Simulation summary

## hcp Tb in P63/mmc
rVV10 results
remark: 4f moments left out
spin moment of terbium: 0.00 μ_B
lab value: ordered moment 9.5 μB (hcp, for Tb, neutron diffraction)